First-principles data

[r²SCAN] Dy2Co2Al intermetallic in Immm, no. 71: plasma frequency = 2.38 eV, rms Fermi velocity = 2.41 ×10⁵ m/s, resistivity times mean free path = 22.7 ×10⁻¹⁶ Ω m², lowest plasma frequency = 2.24 eV, highest plasma frequency = 2.55 eV, resistivity times mean free path along best axis = 20.8 ×10⁻¹⁶ Ω m²
[r²SCAN] barium hafnium tantalum sulfide Ba3HfTa2S9 in P63/mmc, no. 194, (10-10) face: surface ionization energy = 4.39 eV